r²SCAN+rVV10 gives the tetragonal Cu₂ZnSiTe₄(001)/cubic InAs(100) interface a work of separation of 1.13 J m⁻², a shortest nearest-neighbor distance across the interface of 2.36 Å and an interface dipole Δ of -0.48 eV.

r²SCAN+rVV10 gives the cubic RbBr(110)/orthorhombic LaYO₃(100) interface a work of separation of 0.489 J m⁻², a shortest nearest-neighbor distance across the interface of 2.84 Å and an interface dipole Δ of -1.22 eV.

r²SCAN+rVV10 gives the rhombohedral Ba₃W₂O₉(112̄3)/SiC(110) (F4̄3m) interface a work of separation of 1.52 J m⁻², a shortest nearest-neighbor distance across the interface of 1.68 Å and an interface dipole Δ of -2.22 eV.

r²SCAN+rVV10 predicts that the orthorhombic MgB₇(010)/orthorhombic Sb₂Se₃(100) interface has a work of separation of 2.13 J m⁻², a shortest nearest-neighbor distance across the interface of 2.03 Å and an interface dipole Δ of -0.552 eV.

r²SCAN+rVV10 gives the rutile IrO₂(100)/chalcopyrite AgInTe₂(110) interface (remark: this method failed a lab check: work of separation) a work of separation of 1.35 J m⁻².

r²SCAN+rVV10 gives Fm-3m Cu(111) on P63/mmc Hf(0001), fit 2 a work of separation of 4.00 J m⁻², a shortest nearest-neighbor distance across the interface of 2.59 Å and an interfacial contact potential of 0.529 eV.

r²SCAN+rVV10 gives the B2 YAg(110)/cubic Bi₂Sn₂O₇(110) interface (remark: this method failed a lab check: work of separation) a work of separation of 3.44 J m⁻².

r²SCAN+rVV10 predicts that the cubic Co₂MnSi(110)/perovskite YScO₃(100) interface (remark: this method failed a lab check: work of separation) has a work of separation of 1.75 J m⁻².

r²SCAN+rVV10 predicts that Fm-3m YN(100) on I-42d AgAlSe2(110) has a work of separation of 0.900 J m⁻², a shortest nearest-neighbor distance across the interface of 1.90 Å and an interface dipole Δ of -2.40 eV.

r²SCAN+rVV10 gives the cubic Co₂MnSi(111)/MAX-phase Ti₂AlN(0001) interface a work of separation of 4.88 J m⁻², a shortest nearest-neighbor distance across the interface of 2.11 Å and an interfacial contact potential of -0.96 eV.

r²SCAN+rVV10 predicts that the rhombohedral Cs₂O(101̄4)/cubic CsPbBr₃(100) interface has a work of separation of 0.790 J m⁻², a shortest nearest-neighbor distance across the interface of 2.08 Å and an interface dipole Δ of -1.92 eV.

r²SCAN+rVV10 gives the fcc Pd(110)/cubic RbGeI₃(110) interface (remark: this method failed a lab check: work of separation) a work of separation of 1.90 J m⁻².

r²SCAN+rVV10 predicts that Sn(100) in contact with Li₂O(110) (remark: this method failed a lab check: a work of adhesion's change between two substrates) has a work of separation of 0.61 J m⁻², a Wad (capped at 2γ_metal) of 0.61 J m⁻² and an equilibrium contact angle of 88 degrees.

r²SCAN+rVV10 predicts that the hexagonal Mg(101̄0)/trigonal BaSb₂O₆(101̄1) interface (remark: this method failed a lab check: work of separation) has a work of separation of 2.37 J m⁻².